Ti2O3 (R-3c): calculated and measured properties

Grüneisen parameter at 300 K. Calculations give 1.1 with a learned potential, quasi-harmonic to first order, on a structure that the potential relaxed and DFT didn't. Experiment gives 1.13.

Thermal expansion at 300 K. Calculations give 5.1 10⁻⁶/K with a learned potential, quasi-harmonic to first order, on a structure that the potential relaxed and DFT didn't. Experiment gives 26 10⁻⁶/K (along c, 283 to 333 K) and -5.8 10⁻⁶/K (along a, 283 to 333 K).

Heat capacity at 300 K. Calculations give 93.5 J/(K mol Ti2O3) with a learned potential, quasi-harmonic to first order, at constant pressure, without any electrons' part, on a structure that the potential relaxed and DFT didn't. Measurements give 96.14 J/(mol K) (heat capacity, s-A (low-temperature), 298 K) and 97.4 J/(mol K) (heat capacity, 298 K).